First-principles data

## film of Si(111) on AlGa3N4(010) [wurtzite (11-20)]
r²SCAN+rVV10 with HSE06 band edges results
valence band step from AlGa3N4 to Si: 2.19 eV
conduction band step from AlGa3N4 to Si: -0.42 eV

## tetragonal Al4CoY2Ge2 [I4/mmm, #139]
r²SCAN results
ratio of absorption cross-section to particle volume for a small sphere suspended in water at wavelengths of 400 to 700 nm: 11 μm²/μm³
ratio of absorption cross-section to particle volume for a small sphere suspended in water at wavelengths of 700 to 1350 nm: 5.3 μm²/μm³

## trigonal Mo2Se3S [P3m1, #156], interstitial selenium
r²SCAN+rVV10 with HSE06 band edges results
transition level ε(+/0) measured from the VBM: 0.28 eV
transition level ε(+/0) measured down from the CBM: 0.94 eV

## tetragonal BeRu2V [P4/mmm, #123]
r²SCAN results
3d orbital population per V atom (occupied states): 3.7
EF-referenced center of mass of the occupied V 3d partial DOS: -2.59 eV
4d orbital population per Ru atom (occupied states): 7.3
EF-referenced center of mass of the occupied Ru 4d partial DOS: -2.68 eV

## orthorhombic TiLaO3 [Pnma, #62]
r²SCAN results
modulus of elasticity in shear: 73 GPa
E-modulus: 191 GPa

## monoclinic V2O3 [P21/c, #14]
r²SCAN+U results
magnetization M: 0.00 μB/atom

## monoclinic Bi4Te5S [Cm, #8]
r²SCAN and r²SCAN+rVV10 results
total (electronic + ionic) dielectric constant: 82.2

## monoclinic AgAsS2 [P21/c, #14]
r²SCAN+rVV10 results
energy above hull (E_hull): 82 meV/atom
cohesion energy: 3.19 eV/atom
density ρ: 4.39 g/cc
expt.: AgAsS2 (smithite, C2/c): density 4.88 g/cm³

## orthorhombic Sn2SeS [Pmn21, #31], (011) slab
r²SCAN results
specific surface energy: 0.23 J m-2

## MnFe4Ni15 [P4/mmm]
MEAM (force field) results
modulus of rigidity (Hill average): 89.40 GPa
isotropic Young's modulus in the Voigt–Reuss–Hill (VRH) scheme: 230.7 GPa
elastic tensor component C11: 274.9 GPa
elastic tensor component C12: 136.8 GPa
elastic tensor component C13: 137.1 GPa
elastic tensor component C33: 276.3 GPa

## monoclinic NbO2 [C2/m, #12], CB electrons
r²SCAN with spin–orbit coupling results
remark: The undoped crystal's own electrons and holes change the coefficient by 10 μV/K or more up to 10²⁰ per cm³ at 300 K, up to 10²¹ at 600 K and up to 10²¹ at 900 K, and the second set's often at heavier doping and lower temperature too. Those values hang on the overlap, and on giving electrons and holes the same relaxation time. r2SCAN can close a real gap. HSE06 gives these bands a gap of 0.33 eV
Seebeck coefficient at room temperature and a carrier concentration of 1e+18 cm⁻³: 0 μV K⁻¹
Seebeck coefficient at room temperature and a carrier concentration of 1e+19 cm⁻³: -3 μV K⁻¹
Seebeck coefficient at room temperature and a carrier concentration of 1e+20 cm⁻³: -36 μV K⁻¹
Seebeck coefficient at room temperature and a carrier concentration of 1e+21 cm⁻³: -53 μV K⁻¹

## rhombohedral Zn17Sr2 [R-3m, #166]
r²SCAN results
product of resistivity and electron mean free path along the least favourable axis: 17.7 ×10⁻¹⁶ Ω m²

## triclinic Tl2SiS3 [P-1, #2], CB electrons
r²SCAN with spin–orbit coupling results
Seebeck coefficient at room temperature and a carrier concentration of 1e+18 cm⁻³: -591 μV K⁻¹
Seebeck coefficient at room temperature and a carrier concentration of 1e+19 cm⁻³: -393 μV K⁻¹
Seebeck coefficient at room temperature and a carrier concentration of 1e+20 cm⁻³: -202 μV K⁻¹
Seebeck coefficient at room temperature and a carrier concentration of 1e+21 cm⁻³: -53 μV K⁻¹

## orthorhombic Al3Ag4 [Immm, #71], -2% biaxial strain in the (001) plane
EAM (force field) results
remark: doubtful: it relaxed to a cell whose proportions differ from the given one's by over 8%
average volume per atom: 16.5 Å3/atom

## rhombohedral SnNi6Ca2C [R-3m, #166]
BLYP results
remark: doubtful: it includes the strain energy of another functional's geometry
ΔHf: -0.25 eV/atom

## tetragonal SnSr3Se4 [P4/mmm, #123]
r²SCAN+rVV10 results
energy above hull (E_hull): 23 meV/atom
cohesion energy: 4.40 eV/atom
density ρ: 4.89 g/cc
formation energy per atom including spin-orbit coupling: -1.883 eV/atom